Computed values

Formula; Space group; Functional; Result
hexagonal Ru7Mo; P-6m2; r²SCAN; unit cell volume (Z = 1) 109.8 Å³
rhombohedral Hf3Si3N8; R-3m; GGA-PBE; "unit cell volume (hexagonal axes) 462.4 Å³; number of formula units Z 3"